Computed values

HSE06 with spin–orbit coupling gives HfGeTe4 (Cmc21) a undoped conductivity over relaxation time (a, 300 K) of 5.6e-06 ×10¹⁸ per Ω m s, a undoped conductivity over relaxation time (a, 600 K) of 0.0091 ×10¹⁸ per Ω m s, a undoped conductivity over relaxation time (a, 900 K) of 0.15 ×10¹⁸ per Ω m s, a undoped conductivity over relaxation time (b, 300 K) of 3.7e-06 ×10¹⁸ per Ω m s, a undoped conductivity over relaxation time (b, 600 K) of 0.0051 ×10¹⁸ per Ω m s and a undoped conductivity over relaxation time (b, 900 K) of 0.071 ×10¹⁸ per Ω m s.
HSE06 with spin–orbit coupling predicts that tin selenide (Sn₅Se₇) (C2/m) has a undoped conductivity over relaxation time (best conducting, 300 K) of 100 ×10¹⁸ per Ω m s, a undoped conductivity over relaxation time (best conducting, 600 K) of 120 ×10¹⁸ per Ω m s and a undoped conductivity over relaxation time (best conducting, 900 K) of 130 ×10¹⁸ per Ω m s.